First-principles data

r2SCAN gives hexagonal Nb4C2BiS [P-6m2] a nearest-neighbour bond length d(Nb–C) of 2.19 Å, a nearest-neighbour bond length d(Nb–S) of 2.61 Å and a nearest-neighbour bond length d(Nb–Bi) of 3.04 Å.